AsCCrNa2O7 (P2_1/m) by DFT-HSE06 → computed least direct gap 5.10 eV